DFT results

- Ca₄GeSe₅ (space group I4), neutral hydrogen at an interstitial site (Hᵢ), 30-site supercell: DFT (PBEsol) (remark: doubtful) total spin moment per cell 0.333 Bohr magnetons, largest single-site spin moment (m_max) 0.034 Bohr magnetons
- TiPdSi (space group Pnma), manganese at the titanium position (Mn_Ti), 12.5% Mn substitution: r²SCAN+rVV10 (remark: doubtful: the moment doesn't fit the electron count, so bands are partly filled on this k-mesh) total spin moment per cell 3.247 Bohr magnetons, largest single-site spin moment (m_max) 3.901 Bohr magnetons
- Sr₃TiCr₂O₉ (space group P3m1), neutral vacant oxygen site (Va_O) (next to 2 Cr), 45-site supercell: HISS total spin moment per cell 0.000 Bohr magnetons, largest single-site spin moment (m_max) 2.453 Bohr magnetons
- InCrS₃, neutral chromium on the indium site (Cr_In) in a sheet, 20-site supercell: vdW-DF2 total spin moment per cell 15 Bohr magnetons, largest single-site spin moment (m_max) 2.884 Bohr magnetons
- NaLiSeO4 (space group I-4), N substituting for O, 25% N: r2SCAN meta-GGA total spin moment per cell 1 Bohr magnetons, largest single-site spin moment (m_max) 0.584 Bohr magnetons
- Ba₂PbB₆O₁₂ (space group R3̄), lanthanum at the barium position (La_Ba), 1 out of 4: HSE06 hybrid DFT (remark: doubtful) total spin moment per cell 0.500 Bohr magnetons, largest single-site spin moment (m_max) 0.122 Bohr magnetons
- In₂Ga₄N₅As (space group P3), neutral vacant nitrogen site (Va_N) (next to 3 Ga and 1 In), 36-site supercell: DFT (PBEsol) (remark: doubtful) total spin moment per cell 0.389 Bohr magnetons, largest single-site spin moment (m_max) 0.015 Bohr magnetons
- Pb₂GeBr₆ (space group P3̄1m), antimony at the lead position (Sb_Pb), 1 out of 6: MS-B86bl (remark: doubtful: the cell's symmetry or starting geometry may have kept it from a lower structure) total spin moment per cell 1 Bohr magnetons, largest single-site spin moment (m_max) 0.291 Bohr magnetons
- CsHgBiF₆ (space group P312), neutral vacant fluorine site (Va_F), 27-site supercell: HLE16 total spin moment per cell 0.999 Bohr magnetons
- HfV2O7 (space group Pa-3), H substituting for O (next to 2 V), 1 in 28: DFT (PBEsol) total spin moment per cell 0.926 Bohr magnetons, largest single-site spin moment (m_max) 0.313 Bohr magnetons
- Zr₂FePtSb₂ (space group I4̄2d), neutral iron on the platinum site (Fe_Pt), 24-site supercell: PBEsol+SOC (remark: doubtful) total spin moment per cell 1.952 Bohr magnetons
- α-PbO2-type GeO2 (space group Pbcn), Au substituting for Ge, 1 in 16: r²SCAN+rVV10 total spin moment per cell 1 Bohr magnetons, largest single-site spin moment (m_max) 0.411 Bohr magnetons
- NiV₂O₆ (space group Amm2), nitrogen at the oxygen position (N_O) (2-fold site), 4.17% N substitution: r²SCAN+rVV10 total spin moment per cell 9 Bohr magnetons, largest single-site spin moment (m_max) 1.726 Bohr magnetons
- LiNbCl₆ (space group R3̄), tungsten at the niobium position (W_Nb), 1 out of 4: DFT (PBEsol) total spin moment per cell 0.998 Bohr magnetons, largest single-site spin moment (m_max) 0.639 Bohr magnetons
- LaNbO4 (space group I41/a), Ge substituting for Nb, 1 in 8: r2SCAN meta-GGA total spin moment per cell 1 Bohr magnetons, largest single-site spin moment (m_max) 0.147 Bohr magnetons
- InGaZnO4 (space group R3m), Rh substituting for Ga, 1 in 4: WC total spin moment per cell 2 Bohr magnetons, largest single-site spin moment (m_max) 1.239 Bohr magnetons
- Pb₃O₄ (space group Pbam), manganese at the lead position (Mn_Pb) (site 2 of 2), 1 out of 12: PBEsol+SOC (remark: doubtful: the moment doesn't fit the electron count, so bands are partly filled on this k-mesh) total spin moment per cell 3.474 Bohr magnetons, largest single-site spin moment (m_max) 3.310 Bohr magnetons, highest atom-resolved orbital moment m_L in absolute value 0.004 Bohr magnetons
- ordered Sn₀.₅Ge₂Si₀.₅N₄ (space group I4̄), neutral vacant nitrogen site (Va_N) (next to 2 Ge and 1 Si), 28-site supercell: TM total spin moment per cell 1 Bohr magnetons, largest single-site spin moment (m_max) 0.204 Bohr magnetons
- ReI3 (space group P21/m), Mn substituting for Re (7-fold site), 1 in 6: r²SCAN+rVV10 total spin moment per cell 0.000 Bohr magnetons, largest single-site spin moment (m_max) 2.920 Bohr magnetons
- WAlO4 (space group C2/m), Mo substituting for Al, 1 in 8: DFT (PBEsol) total spin moment per cell 2.999 Bohr magnetons, largest single-site spin moment (m_max) 1.367 Bohr magnetons
- LiNi₂IO₆ (space group R3), neutral vacant nickel site (Va_Ni) (site 1 of 2), 40-site supercell: SCAN+rVV10 total spin moment per cell 0.000 Bohr magnetons, largest single-site spin moment (m_max) 1.686 Bohr magnetons
- NiPtO₃ (space group R3̄), fluorine at the oxygen position (F_O), 1 out of 24: r²SCAN+rVV10 (remark: not the ground state; doubtful) total spin moment per cell 17 Bohr magnetons
- RuAl₂ (space group Fddd), titanium at the ruthenium position (Ti_Ru), 1 out of 8: DFT (PBEsol) (remark: doubtful: the cell isn't fully relaxed) total spin moment per cell 0.464 Bohr magnetons, largest single-site spin moment (m_max) 0.221 Bohr magnetons
- CaFeSbO₅ (space group C2/c), neutral xenon at an interstitial site (Xeᵢ), 32-site supercell: Hartree-Fock total spin moment per cell 0.000 Bohr magnetons, largest single-site spin moment (m_max) 4.484 Bohr magnetons